Simulation summary

- SrMg$_2$ZnF$_8$ [Cmmm, No. 65]: r2SCAN conventional cell volume 311.0 Å³, number of formula units Z 2, volume per atom 12.96 Å³
- Na$_4$SnSe$_4$ [P$\bar{4}$2$_1$c, No. 114]: r2SCAN unit cell volume (Z = 2) 484.6 Å³, volume per atom 26.92 Å³
- cubic CsPbBr3 [Pm-3m]: SevenNet-0 (machine-learned potential) cell volume V (Z = 1) 216.9 Å³
- ordered Nb$_{0.5}$Ta$_{0.5}$N [P$\bar{3}$m1, No. 164]: r2SCAN conventional cell volume 43.19 Å³, number of atoms in the cell 4